Computed values

crystal  symmetry  functional  result
FeCo2Pt6  C2/m  r²SCAN  mean Bader basin volume (Fe) 9.7 Å³; mean Bader basin volume (Co) 10.1 Å³; mean Bader basin volume (Pt) 16.4 Å³
monoclinic Ag(O2)F2  C2/m  r2SCAN+rVV10  mean Bader basin volume (Ag) 15.7 Å³; mean Bader basin volume (O) 14.7 Å³; mean Bader basin volume (F) 14.0 Å³
K2HfTeO6  Fm-3m  r²SCAN  mean Bader basin volume (K) 15.6 Å³; mean Bader basin volume (Hf) 9.9 Å³; mean Bader basin volume (Te) 8.2 Å³; mean Bader basin volume (O) 13.2 Å³
monoclinic RbBe2P3O10  C2/c  r²SCAN  mean Bader basin volume (Rb) 27.3 Å³; mean Bader basin volume (Be) 1.4 Å³; mean Bader basin volume (P) 2.8 Å³; mean Bader basin volume (O) 16.9 Å³
tetragonal Ca4Mg3Al  P4/mmm  r²SCAN  mean Bader basin volume (Ca) 17.5 Å³; mean Bader basin volume (Mg) 41.6 Å³; mean Bader basin volume (Al) 43.2 Å³
monoclinic CsAgWS4  P21/m  r2SCAN+rVV10  mean Bader basin volume (Cs) 37.0 Å³; mean Bader basin volume (Ag) 21.1 Å³; mean Bader basin volume (W) 14.6 Å³; mean Bader basin volume (S) 31.0 Å³
rhombohedral GaTi3VSe8  R3m  r²SCAN  mean Bader basin volume (Ga) 15.0 Å³; mean Bader basin volume (Ti) 10.0 Å³; mean Bader basin volume (V) 11.1 Å³; mean Bader basin volume (Se) 28.6 Å³
tetragonal RbAl(NH2)4  P4/n  r2SCAN+rVV10  mean Bader basin volume (Rb) 26.0 Å³; mean Bader basin volume (Al) 3.8 Å³; mean Bader basin volume (N) 18.0 Å³; mean Bader basin volume (H) 3.4 Å³
triclinic HgC3NH4Cl2  P-1  r2SCAN+rVV10  mean Bader basin volume (N) 14.1 Å³; mean Bader basin volume (H) 6.2 Å³; mean Bader basin volume (Hg) 21.2 Å³; mean Bader basin volume (C) 9.4 Å³; mean Bader basin volume (Cl) 30.1 Å³
rhombohedral Hf2CN  R-3m  r²SCAN  mean Bader basin volume (Hf) 11.0 Å³; mean Bader basin volume (C) 13.6 Å³; mean Bader basin volume (N) 12.6 Å³
tetragonal Ca3LaMg4  P4/mmm  r²SCAN  mean Bader basin volume (Ca) 18.3 Å³; mean Bader basin volume (La) 33.6 Å³; mean Bader basin volume (Mg) 40.9 Å³
tetragonal URuGa5  P4/mmm  r²SCAN  mean Bader basin volume (U) 20.6 Å³; mean Bader basin volume (Ru) 19.4 Å³; mean Bader basin volume (Ga) 17.3 Å³
CaS2O3·6H2O  P-1  r2SCAN+rVV10  mean Bader basin volume (Ca) 11.5 Å³; mean Bader basin volume (H) 2.0 Å³; mean Bader basin volume (S) 17.6 Å³; mean Bader basin volume (O) 16.4 Å³
tetragonal LaAg2BiO2S2  P4mm  r²SCAN  mean Bader basin volume (Ag) 17.9 Å³; mean Bader basin volume (La) 19.0 Å³; mean Bader basin volume (Bi) 19.3 Å³; mean Bader basin volume (O) 12.7 Å³; mean Bader basin volume (S) 23.7 Å³
monoclinic Mg3GaBi2  C2/m  r2SCAN+rVV10  mean Bader basin volume (Mg) 7.6 Å³; mean Bader basin volume (Ga) 29.8 Å³; mean Bader basin volume (Bi) 46.2 Å³
Hf2BCl2  R-3m  r2SCAN+rVV10  mean Bader basin volume (Hf) 12.8 Å³; mean Bader basin volume (B) 16.1 Å³; mean Bader basin volume (Cl) 25.6 Å³